Computed values

- monoclinic Y$_{4}$Ni$_{4}$Al in C2/m, #12: DFT (r2SCAN) real part ε$_{1}$ of the complex permittivity for 633 nm light -3.6, imaginary part of the dielectric constant at a wavelength of 633 nm 19
- orthorhombic YAg$_{2}$Zn in Cmcm, #63: DFT (r2SCAN) real part ε$_{1}$ of the complex permittivity for 633 nm light -12, imaginary part of the dielectric constant at a wavelength of 633 nm 9.9
- tetragonal LaNi$_{2}$GaSb in P4/nmm, #129: DFT (r2SCAN) real part ε$_{1}$ of the complex permittivity for 633 nm light -0.50, imaginary part of the dielectric constant at a wavelength of 633 nm 12
- cubic CaPdZn$_{4}$ in F$\bar{4}$3m, #216: DFT (r2SCAN) real part ε$_{1}$ of the complex permittivity for 633 nm light -8.7, imaginary part of the dielectric constant at a wavelength of 633 nm 38
- trigonal TaMoGaC in P$\bar{3}$m1, #164: DFT (r2SCAN) real part ε$_{1}$ of the complex permittivity for 633 nm light 0.05, imaginary part of the dielectric constant at a wavelength of 633 nm 15
- Ag4Au3Sn in Immm: DFT (r2SCAN) real part ε$_{1}$ of the complex permittivity for 633 nm light -19, imaginary part of the dielectric constant at a wavelength of 633 nm 9.1
- rhombohedral ScHf$_{4}$Zr$_{3}$N$_{8}$ in R$\bar{3}$m, #166: DFT (r2SCAN) real part ε$_{1}$ of the complex permittivity for 633 nm light -13, imaginary part of the dielectric constant at a wavelength of 633 nm 1.6
- monoclinic Ba$_{2}$Sn$_{2}$Sb$_{2}$As in C2/m, #12: r²SCAN+rVV10 real part ε$_{1}$ of the complex permittivity for 633 nm light 8.6, imaginary part of the dielectric constant at a wavelength of 633 nm 11
- orthorhombic LaPtGa$_{2}$Al in Imm2, #44: DFT (r2SCAN) real part ε$_{1}$ of the complex permittivity for 633 nm light -6.6, imaginary part of the dielectric constant at a wavelength of 633 nm 21